NaZnAl2N3 [C2/m]; r²SCAN; net moment per formula unit: 0.00 μB
Ag3Fe(CN)6 [P-31m]; r²SCAN; net moment per formula unit: 1.00 μB
Ruddlesden–Popper Sr3Rh2O7; r²SCAN; net moment per formula unit: 2.00 μB
LiSn2O3(OH)3 [Pmn21]; r2SCAN+rVV10; net moment per formula unit: 0.00 μB
KI3Br3 [P1]; r2SCAN+rVV10; net moment per formula unit: 0.00 μB
CdSbS2Br [C2/m]; r²SCAN; net moment per formula unit: 0.00 μB
AlHfTe [P4/nmm]; r2SCAN+rVV10; net moment per formula unit: 0.00 μB
KYbW2O8 [C2/c]; rVV10; net moment per formula unit: 1.00 μB
ZnMoF6 [C2/m]; r²SCAN (remark: other calculations of this phase find no net moment); net moment per formula unit: 2.0 μB
CuF3 [C2/m]; LDA (remark: other calculations of this phase find no net moment); net moment per formula unit: 2.0 μB
HfCuSiAs [P4/nmm]; r²SCAN; net moment per formula unit: 0.00 μB
Pb3As2S8 [R-3c]; r²SCAN; net moment per formula unit: 0.00 μB